Calculated properties

NiCeC2 (space group Amm2, orthorhombic) by HSEsol → cell volume V (Z = 2) 104.5 Å³
Bi5InSr8 (space group I-4, tetragonal) by r²SCAN+rVV10 → unit cell volume (Z = 2) 1042 Å³
BeAg2SiTe4 (space group I-42m) by PBEsol → cell volume 437.2 Å³, number of atoms in the cell 16, volume per atom 27.32 Å³
AuPtIrHf (space group Pmmm, orthorhombic) by vdW-DF3-opt1 → cell volume V (4 atoms) 64.73 Å³